r2SCAN with spin–orbit coupling predicts that Cd1 F8 Hg3 (No. 221) has a valence spin splitting of 0.00 meV, a valence spin splitting coefficient α of 0.00 eV Å, a conduction spin splitting of 0.00 meV and a conduction spin splitting coefficient α of 0.00 eV Å.